{"formula": "W2ZrO8", "sg": "Pmn21", "case": "point defect La_{Zr}, 1 in 4", "xc": "PBEsol", "ΔE_sub [eV]": 2.66}